Calculated properties

Task: estimate the PET-OMAD-S (machine-learned potential) result for ordered YSb0.75P0.25 (space group Pm-3m, #221).
Answer: transverse wave speed cT in a polycrystalline solid 2.592 km/s and Debye temperature from elastic constants 285.6 K

Q: What does PET-OMAD-S (machine-learned potential) give for ordered Hf0.5Zr0.5SiO4 (space group I-4m2, #119)?
A: The transverse wave speed cT in a polycrystalline solid is 4.223 km/s and the Debye temperature from elastic constants is 634.7 K.

Task: estimate the PBEsol result for ZnSe.
Answer: transverse wave speed cT in a polycrystalline solid 2.312 km/s and Debye temperature from elastic constants 273.4 K
Measurements on it find a transverse speed of sound of 2.46 km/s and a Debye temperature of 273 K (cubic, 300 K).

Q: What does PET-OMAD-S (machine-learned potential) give for ordered Cd0.75Hg0.25Te (space group P-43m, #215)?
A: The transverse wave speed cT in a polycrystalline solid is 1.404 km/s and the Debye temperature from elastic constants is 144.8 K.